Fe2C (space group Pnnm), +3% biaxial strain in the (100) plane
functional: SevenNet-l3i5 (machine-learned potential)
energy relative to the unstrained structure: 9.666 meV atom⁻¹
mean in-plane normal stress in the tension-positive convention: 5.415 GPa

Ca₃CTe (space group Pm3̄m), -0.75% uniaxial strain along [001]
functional: RPBE
energy relative to the unstrained structure: 0.429 meV atom⁻¹
uniaxial stress (+ tensile, − compressive): -0.701 GPa

SrGaGeH (space group P3m1), +3% biaxial strain in the (0001) plane
functional: PET-MAD-S 1.6 (machine-learned potential)
energy relative to the unstrained structure: 12.86 meV atom⁻¹
mean in-plane normal stress in the tension-positive convention: 3.343 GPa

Al₂PAs (space group P4̄m2), +1% biaxial strain in the (001) plane
functional: PET-MAD-S 1.6 (machine-learned potential)
energy relative to the unstrained structure: 1.516 meV atom⁻¹
mean in-plane normal stress in the tension-positive convention: 1.109 GPa